Calculated properties

Task: estimate the isotropic Eliashberg theory in r2SCAN result for Ni2SrSi (R-3m, no. 166).
Answer: superconducting temperature by isotropic Eliashberg theory 0.0 K

Task: estimate the Eliashberg theory (on r2SCAN's linear response, with PBEsol's spin-orbit correction) result for HfTi4N5 (I4/m) (spin-orbit: if heavy).
Answer: superconducting temperature by isotropic Eliashberg theory 13.5 K, superconducting temperature by anisotropic Eliashberg theory in r2SCAN, with any correction for spin-orbit coupling 14.0 K, electron-phonon coupling λ 0.84, logarithmic mean energy of the phonons that couple in r2SCAN, with any correction for spin-orbit coupling 29.7 meV, Sommerfeld coefficient γ in r2SCAN, with any correction for spin-orbit coupling 18.52 mJ/(mol K²) and London penetration depth without defects in r2SCAN, with any correction for spin-orbit coupling 38 nm

Q: What does isotropic Eliashberg theory in r2SCAN give for Ti2La3N6 (I4/mmm, no. 139)?
A: The superconducting temperature by isotropic Eliashberg theory is 0.0 K.

Q: What does isotropic Eliashberg theory in r2SCAN give for beta-brass (ZnCu) (Pm-3m, no. 221)?
A: The superconducting temperature by isotropic Eliashberg theory is 0.0 K.